[r²SCAN] InMo2O7F (space group #13): nearest neighbours (Mo–O) = 1.71 Å, nearest neighbours (In–F) = 2.07 Å
[OFR2] Mg3Zr2 (space group R-3m), +2% biaxial strain in the (0001) plane: volume = 23.4 Å³ per atom
[r²SCAN] TmV6Sn6 (space group #191): interband ε2 (0.5 eV) = 77, interband ε2 (0.75 eV) = 43, interband ε2 (1 eV) = 40, interband ε2 (1.25 eV) = 29, interband ε2 (1.5 eV) = 22, interband ε2 (2 eV) = 16
[HSE06 with spin–orbit coupling] Ag2TeF6 (space group #136), hole carriers: Seebeck coefficient at 900 K (doping 1e+18 per cm³) = 769 μV/K, Seebeck coefficient at 900 K (doping 1e+19 per cm³) = 570 μV/K, Seebeck coefficient at 900 K (doping 1e+20 per cm³) = 372 μV/K, Seebeck coefficient at 900 K (doping 1e+21 per cm³) = 172 μV/K
[r2SCAN with spin–orbit coupling] Fe3Al (space group #139): magnetic anisotropy constant = 1.93 MJ/m³, magnetic anisotropy energy = 0.20 meV per magnetic atom, magnetic anisotropy field = 2.7 T, magnetic hardness parameter = 0.87, bound on the energy product = 642 kJ/m³, spin magnetisation = 1.80 T; vs lab value: Fe3Al (Fm-3m): saturation magnetisation 1.1 T (293 K); Fe3Al (phase not stated): magnetic anisotropy constant 0.004 MJ/m³ (quenched, disordered, 13.9 wt% Al)
[r²SCAN] Tl2Pb2OsO6 (space group #12): nearest neighbours (Os–O) = 1.94 Å, nearest neighbours (Pb–O) = 2.37 Å, nearest neighbours (Tl–O) = 2.56 Å
[r²SCAN] TaFeSi (space group Pnma): density = 10.76 g/cm³, energy above competing phases = -63 meV/atom, cohesive energy = 6.29 eV/atom, states at Fermi level = 0.57 per eV per atom
[r2SCAN with HSE06 band edges] AgAlP2S6 (space group #43), N substitutional on S, site 16b at 0.02 0.24 0.5, in the growth that favours it most: formation energy with Fermi level at valence band top (charge +1) = 1.93 eV, formation energy with Fermi level at valence band top (charge 0) = 2.26 eV, formation energy with Fermi level at valence band top (charge -1) = 3.03 eV
[HSE] K2MgH4Cr2O10 (space group #2), Br substitutional on O (site 3 of 5), 1 in 20: computed gap between filled and empty levels = 2.507 eV, net spin moment of the cell = 1 μB, largest spin moment on one atom = 0.805 μB
[r²SCAN] TmHg3 (space group P63/mmc): plasma frequency = 5.56 eV, rms Fermi velocity = 8.01 ×10⁵ m/s, resistivity times mean free path = 13.3 ×10⁻¹⁶ Ω m², lowest plasma frequency = 5.29 eV, highest plasma frequency = 5.70 eV, resistivity times mean free path along best axis = 12.8 ×10⁻¹⁶ Ω m²
[r2SCAN+rVV10 with HSE06 band edges] cubic RbBr(100)/trigonal BaMg2Bi2(10-11): valence offset (film less substrate) = -4.47 eV, conduction offset (film less substrate) = 0.321 eV
[r2SCAN+rVV10 with HSE06 band edges] Rh(001)/Sr-terminated SrHfO3(101): electron barrier = 2.76 eV